Crystal  Symmetry  Functional  Result
Mo3PtGeSi3  #99  PET-MAD-S 1.6 (machine-learned potential)  volume of the unit cell (Z = 1) 112.7 Å³
KBe2BO3F2  #167  DFT (r2SCAN)  volume of the unit cell (hexagonal axes) 626.6 Å³; number of formula units Z 6; volume per atom 11.60 Å³
ZnCdAsCl  #187  SCAN  volume of the unit cell 98.05 Å³; number of atoms in the cell 4
GeSe2  P3121  MS2  volume of the unit cell (9 atoms) 243.3 Å³; volume per atom 27.04 Å³